DFT results

GGA-PBE predicts that MnNiGe (P4/nmm) has a conventional cell volume (Z = 2) of 79.08 Å³. r2SCAN meta-GGA gives Cu<sub>2</sub>TiO<sub>5</sub> (copper titanium oxide) (C2/m) a volume of the unit cell (Z = 4) of 346.2 Å³. GGA-PBEsol predicts that the Ba-Al compound BaAl<sub>4</sub> (I4/mmm) has a cell volume (Z = 2) of 229.2 Å³. r2SCAN meta-GGA gives LaIr<sub>2</sub>GaSi (lanthanum iridium gallium silicide) (I4mm) a cell volume V of 182.5 Å³, a number of atoms in the cell of 10 and a volume per atom of 18.25 Å³. r2SCAN meta-GGA predicts that CaBeSi<sub>2</sub>N<sub>4</sub> (I-4) has a volume of the conventional unit cell (Z = 2) of 165.3 Å³. GGA-PBEsol predicts that the Nb-W compound Nb<sub>3</sub>W<sub>2</sub> (I4/mmm) has a volume of the conventional unit cell (10 atoms) of 166.6 Å³. r2SCAN meta-GGA gives L12 Au3Ag (Pm-3m) a unit cell volume (4 atoms) of 69.80 Å³. SevenNet-0+D3(BJ) (machine-learned potential) gives ScPb2TaO6 (Amm2) a conventional cell volume of 277.5 Å³ and a number of formula units Z of 2. MEAM (force field) predicts that Li (Fm-3m) has a cell volume V of 85.02 Å³, a number of atoms in the cell of 4 and a volume per atom of 21.25 Å³. GGA-PBEsol gives LuCoC2 (P4/nmm) a cell volume (8 atoms) of 83.73 Å³. GGA-PBEsol predicts that MgCd3SeTe3 (Amm2) has a unit cell volume of 514.5 Å³ and a number of formula units Z of 2. SevenNet-0+D3(BJ) (machine-learned potential) gives paraelectric LiNbO<sub>3</sub> a unit cell volume (hexagonal axes, 30 atoms) of 326.2 Å³. GGA-PBEsol predicts that K5AgTe3 (P-62m) has a conventional cell volume of 382.3 Å³, a number of atoms in the cell of 9 and a volume per atom of 42.48 Å³. GFN1-xTB (tight binding) predicts that Si6SnGe5 (P31m) has a unit cell volume of 283.8 Å³ and a number of atoms in the cell of 12. GGA-PBE gives Au (Im-3m) a unit-cell volume of 35.94 Å³ and a number of atoms in the cell of 2. vdW-DF-cx gives inverse perovskite Ti<sub>3</sub>InN a unit cell volume of 71.91 Å³ and a number of formula units Z of 1.